cubic CoSe2 (Pa-3, No. 205); r²SCAN; calculated band gap 0.00 eV [experimental value: band gap = 0 eV (pyrite, a metal, no gap)]
Ba2Hg4Si3GeO14 (Pm, No. 6); mBJ; calculated band gap 2.39 eV